| crystal | space group | system | theory | remark | formation energy with Fermi level in mid gap [eV] |
|---|---|---|---|---|---|
| orthorhombic ZnGeN2 | Pna21 | Zn on Ge's site, in equilibrium with the phases into which the crystal would decompose | r2SCAN with HSE06 band edges | - | 3.22 |
| ErMoO4Cl | C2/m, monoclinic | O on the Cl site (O_Cl), optimal growth conditions for forming the defect | r2SCAN with HSE06 band edges | - | 2.14 |
| C-type dysprosium sesquioxide | - | Zn interstitial (Zn_i), optimal growth conditions for forming the defect | r2SCAN with HSE06 band edges | - | 1.79 |
| Sr2TbAlSe5 | Cmc2_1, orthorhombic | missing Sr atom (V_Sr), 4a position (0, 0.12, 0), optimal growth conditions for forming this defect | r2SCAN+rVV10 with HSE06 band edges | further charges may be stable | 1.25 |
| Cu2TiTe3 | C2/m | Nb on Ti's site, in the growth that favours it most | r2SCAN with HSE06 band edges | further charges may be stable | 0.66 |
| strontium yttrate (SrY2O4) | Fd-3m, cubic | Zr-for-Y substitution (Zr_Y), optimal growth conditions for forming the defect | r2SCAN with HSE06 band edges | further charges may be stable | -1.29 |
| Hf3O3N2 | Cmcm | N vacancy, in the growth that favours it most | r2SCAN with HSE06 band edges | further charges may be stable | 1.88 |
| Ca2HfZrO6 | P2_1/c, monoclinic | N-for-O substitution (N_O), lattice site 4e (0.14, 0.2, 0.44), growth environment where the defect forms most readily | r2SCAN with HSE06 band edges | further charges may be stable | 1.54 |